Computed values

crystal & space group & theory & states at the Fermi level [per eV per atom] \\
\hline
tetragonal ordered Zr0.5Ti2.5Mn2 & P4/mmm & DFT (r2SCAN) & 0.97 \\
tetragonal InPdSc2 & P4/mmm & DFT (r2SCAN) & 0.57 \\
monoclinic PuLiAs2 & Pm & DFT (r2SCAN) & 0.13 \\
hexagonal Ni2La & P6/mmm & DFT (r2SCAN) & 0.43 \\